Calculated properties

With r2SCAN, we obtain for melt-quenched amorphous Ni63Ir28P9 (remark: a learned potential made the glass; some cells are partly ordered) a harmonic phonon specific heat at 100 K of 0.156 kJ/(kg K), a harmonic phonon specific heat at 150 K of 0.202 kJ/(kg K), a harmonic phonon specific heat at 200 K of 0.226 kJ/(kg K), a harmonic phonon specific heat at 250 K of 0.239 kJ/(kg K), a harmonic phonon specific heat at 300 K of 0.246 kJ/(kg K) and a harmonic phonon specific heat at 400 K of 0.255 kJ/(kg K).